DFT results

With DFT (PBEsol), we obtain for LiC6 [P6/mmm] a cell volume V (7 atoms) of 58.86 Å³ and a volume per atom of 8.409 Å³. Calculations on orthorhombic manganese iridium boride (Mn2IrB2) [Cmmm, orthorhombic] with hybrid DFT (HSE06) yield a cell volume of 106.1 Å³ and a number of formula units Z of 2. Calculations on rhombohedral ScGeSbSe4 [R3m, rhombohedral] with rev-vdW-DF2 yield a unit-cell volume (hexagonal axes) of 522.2 Å³ and a number of atoms in the cell of 21. Calculations on cubic lithium gallium aluminum germanide (Li2GaAlGe2) [F-43m, cubic] with PET-OMat-S (machine-learned potential) yield a volume of the unit cell of 1752 Å³ and a number of formula units Z of 16.